| Crystal | Space group | Case | Theory | Result |
|---|---|---|---|---|
| MgNiCoO4 | Imma | - | r2SCAN+U | EFG Vzz (Mg) 0.89 ×10²¹ V/m²; electric field gradient asymmetry η at the magnesium nucleus 0.82; magnitude of e²qQ/h at the Mg site 4.30 MHz; highest Mg NQR frequency 1.17 MHz; EFG Vzz (Ni) -7.97 ×10²¹ V/m²; electric field gradient asymmetry η at the nickel nucleus 0.19 |
| VWZr | Imma | (011) surface | r2SCAN meta-GGA | workfunction 2.93 eV |